Calculated properties

* Ca3Au2In9 (Immm): r2SCAN calculated energy gap 0.0 eV
* NiScIO6 (P-31c): r2SCAN calculated energy gap 2.4 eV
* Li2Pd3O4 (Immm): HSE06 calculated energy gap 1.9 eV
* ZrTa2C (Cmmm), (001) in-plane biaxial strain of +1%: HISS calculated energy gap 0.0 eV
* Mg3ZnS4 (P-43m): HSE06 calculated energy gap 4.1 eV
* Rb3PaO4 (P2/c): HSE06 calculated energy gap 4.5 eV
* W2Co5Rh (Amm2): r2SCAN calculated energy gap 0.0 eV
* Ta3N5 (Cmcm), +3% strain applied along the [001] axis: PBEsol calculated energy gap 1.1 eV
* KBr2 (C2/m), (100) in-plane biaxial strain of +3%: PBEsol calculated energy gap 2.2 eV
* Sr4In2Zn6Sn3Ge5 (Fmm2), -0.75% biaxial strain in the (001) plane: HISS calculated energy gap 0.0 eV
* Sr10N4SeS3 (P1): HSE06 calculated energy gap 1.6 eV
* TiMoS2Se2 (P3m1), +1.5% uniaxial strain along [11-20]: HSE06+D3(BJ) calculated energy gap 0.0 eV